Computed values

Q: What does DFT-PBEsol give for KPtF3 in Pm-3m?
A: The volume of the conventional unit cell (5 atoms) is 79.71 Å³.